Calculations on the (1 1 0) surface plane of ordered CuInSe₀.₅S₁.₅ in No. 5 (Cu termination above S, from the bulk band edges) with HSE06 yield a CBM depth below vacuum of 4.84 eV.

Calculations on NpSe in No. 221 with MS1 yield a total magnetic moment per atom of 2.47 μ_B/atom.

Calculations on InPd in No. 194 with GGA-PBEsol yield a lowest optical phonon frequency at Γ (imaginary shown as negative) of 126.2 1/cm.

Calculations on KVO2(SO4) in P212121 with r²SCAN yield a powder SHG coefficient of 0.68 pm/V, a d_max for E(2ω) ∥ E(ω) of 0.92 pm/V and a Miller's delta of 0.068 pm/V.